{"compound": "tetragonal RuRh6Pd", "space_group": "P4/mmm, no. 123", "method": "r2SCAN", "optical dielectric constant (real part, 633 nm)": -37, "imaginary permittivity ε″ at 633 nm": 33}